DFT results

face-centered cubic Pt by r2SCAN meta-GGA -> E_coh 5.68 eV per atom [measured: cohesive energy 566 kJ/mol (298 K, enthalpy of atomisation)]
rock-salt YS (Fm3̄m) by r2SCAN meta-GGA -> E_coh 5.80 eV per atom
Na₂SrGeS₄ (R3c) by r²SCAN+rVV10 -> E_coh 3.97 eV per atom